1. Cd1 F6 Pb1 [R-3], (0001) plane strained biaxially by +3%: HSE06 hybrid DFT (remark: doubtful: it relaxed to a cell whose proportions differ from the given one's by over 8%) softest optical mode frequency at q = 0 (negative if unstable) 52.08 cm^-1
2. LuCu6O8 [Fm-3m]: SevenNet-l3i5 (machine-learned potential) softest optical mode frequency at q = 0 (negative if unstable) 92.61 cm^-1
3. Al3 Cu4 Sn3 [P3m1]: MACE-MPA-0 (machine-learned potential) softest optical mode frequency at q = 0 (negative if unstable) 51.16 cm^-1
4. Ca1 Lu1 S2 [R-3m]: PET-OMat-S (machine-learned potential) softest optical mode frequency at q = 0 (negative if unstable) 141.9 cm^-1
5. Al2 Co1 [Fm-3m]: MACE-MPA-0 (machine-learned potential) softest optical mode frequency at q = 0 (negative if unstable) 225.2 cm^-1
6. WSi3C4 [Amm2], -1.5% biaxial strain in the (001) plane: MACE-MPA-0 (machine-learned potential) softest optical mode frequency at q = 0 (negative if unstable) 139.8 cm^-1
7. Pb6 Se7 Zn1 [I4/mmm]: SevenNet-0 (machine-learned potential) softest optical mode frequency at q = 0 (negative if unstable) -109.6 cm^-1
8. Mg2SeTe [R-3m], +0.5% uniaxial strain along [1-100]: HSE06 hybrid DFT softest optical mode frequency at q = 0 (negative if unstable) 72.93 cm^-1
9. Br4 Ga1 Hg1 Sn1 Tl1 [Cm]: HSE06 hybrid DFT softest optical mode frequency at q = 0 (negative if unstable) -25.94 cm^-1
10. In2PAs [P3m1]: GFN1-xTB (tight binding) softest optical mode frequency at q = 0 (negative if unstable) 20.34 cm^-1
11. Cu4 Pd1 Zn5 [P4/mmm]: MACE-MPA-0 (machine-learned potential) softest optical mode frequency at q = 0 (negative if unstable) 62.25 cm^-1
12. Fe1 In2 Ru1 Sc2 [Amm2], [100] axis strained uniaxially by +2.4%: SOGGA softest optical mode frequency at q = 0 (negative if unstable) 108.5 cm^-1